Calculated properties

At the r²SCAN level, Mg5SeS4 [I4/mmm, tetragonal] shows a volume of the conventional unit cell of 364.0 Å³ and a number of formula units Z of 2.

At the optPBE-vdW level, CdBeSeTe [I2_12_12_1, orthorhombic] shows a volume of the unit cell (16 atoms) of 414.1 Å³ and a volume per atom of 25.88 Å³.

According to DFT-LDA, Y2LuScTa4O16 [C2] has a cell volume (48 atoms) of 547.1 Å³.

At the r2SCAN+rVV10 level, ZnInI3 [C2/m, monoclinic] shows a volume of the unit cell (20 atoms) of 764.1 Å³.

At the PET-OMat-S (machine-learned potential) level, NbTaVC3 [P4mm, tetragonal] shows a volume of the conventional unit cell of 128.2 Å³, a number of formula units Z of 2 and a volume per atom of 10.69 Å³.

At the DFT-LDA level, Xe [Fm-3m] shows a volume of the unit cell of 200.0 Å³ and a number of atoms in the cell of 4.

At the GGA-PBEsol level, Cd3MgSeTe3 [Amm2, orthorhombic] shows a volume of the unit cell (16 atoms) of 518.7 Å³ and a volume per atom of 32.42 Å³.

According to SevenNet-0 (machine-learned potential), Ti2CSb [P6_3/mmc, hexagonal] has a unit cell volume of 122.6 Å³ and a number of atoms in the cell of 8.

At the PET-MAD-S 1.6 (machine-learned potential) level, RbAgHfTe3 [P21/m] shows a unit cell volume of 394.6 Å³ and a number of atoms in the cell of 12.

According to GGA-PBEsol, δ-SnAu [P6_3/mmc, hexagonal] has a unit cell volume (Z = 2) of 90.23 Å³.

According to r²SCAN, Ni6HfGe6 [P6/mmm, hexagonal] has a unit cell volume (13 atoms) of 171.8 Å³.

According to r²SCAN, MoW2GeSi5 [I4mm, tetragonal] has a unit cell volume of 245.9 Å³ and a number of atoms in the cell of 18.

At the GGA-PBE level, Sr2OI2 [Ibam] shows a volume of the unit cell of 660.8 Å³ and a number of atoms in the cell of 20.

At the r²SCAN level, PtHfY [P4/nmm, tetragonal] shows a cell volume V (6 atoms) of 142.7 Å³ and a volume per atom of 23.79 Å³.

At the DFT-LDA level, NbZrC2 [P-3m1, trigonal] shows a unit cell volume of 141.0 Å³ and a number of formula units Z of 3.

According to MACE-MPA-0 (machine-learned potential), Mg2CdS2O [Cm, monoclinic] has a unit cell volume of 479.5 Å³ and a number of atoms in the cell of 24.